DFT results

| formula | symmetry | functional | volume [Å³ per atom] |
|---|---|---|---|
| ZrNb2SiC4 | No. 160 | r²SCAN | 11.0 |